Q: What does r²SCAN+rVV10 give for Ta2Ni4Ir3Se (I-4m2)?
A: The unit cell volume is 577.2 Å³, the number of formula units Z is 4 and the volume per atom is 14.43 Å³.